DFT results

Sr4SiGeO8 [F222]
functional: MACE-MPA-0 (machine-learned potential)
volume of the unit cell (56 atoms): 906.9 Å³
volume per atom: 16.19 Å³